DFT results

| Compound | Symmetry | measured | Method | Remark | Enthalpy of formation [eV per atom] |
|---|---|---|---|---|---|
| RbMnAs2O7 | P-1 | - | r²SCAN+U | - | -1.74 |
| Li5NaBr6 | C2/m | - | r2SCAN meta-GGA | - | -1.74 |
| Al3Cu2PdHf3 | P-62m | - | r2SCAN meta-GGA | - | -0.58 |
| SnNi2 | P4/nmm | - | DFT (PBEsol) | - | -0.19 |
| CaAs3 | C2/m | - | HSE06 hybrid DFT | - | -0.59 |
| ScNbO4 (scandium niobate) | C2/c | - | vdW-DF-cx | doubtful: it includes the strain energy of another functional's geometry | -3.29 |
| B1 rubidium bromide | - | formation enthalpy = -394.6 kJ/mol (cubic, 298 K) | vdW-DF3-opt2 | - | -1.80 |
| Cu2BaGeTe4 | Ama2 | - | r²SCAN+rVV10 | - | -0.52 |
| Al3Ni2Mn | P4/mmm | - | TM | doubtful: it includes the strain energy of another functional's geometry | -0.52 |
| FeAgNaBr5 | C2/c | - | r²SCAN+U+rVV10 | - | -0.83 |
| ScNaTe2 | P-3m1 | - | DFT (PBEsol) | - | -1.18 |
| Sn2Na3ClF6 | R-3c | - | BLYP | - | -2.48 |
| AlB4N5 | I-4 | - | rVV10 | doubtful: it includes the strain energy of another functional's geometry | -1.12 |
| Zr3Se2 | I4/mmm | - | r²SCAN+rVV10 | - | -1.23 |
| Cr8B | Cmcm | - | r2SCAN meta-GGA | - | -0.07 |
| Cs3Hg2MnCl9 | P-3m1 | - | HSE06+D3 | - | -1.62 |